DFT results

* BiCu2Sn4 (R-3m): rVV10 (remark: doubtful: it includes the strain energy of another functional's geometry) formation energy 0.08 eV/atom
* Ir3Pd (Pmmn): PET-OMat-S (machine-learned potential) formation energy 0.18 eV/atom
* MgSnSi4O10 (P4/ncc): DFT (r2SCAN) formation energy -2.73 eV/atom
* BaZn2O3 (Immm): HSEsol formation energy -1.97 eV/atom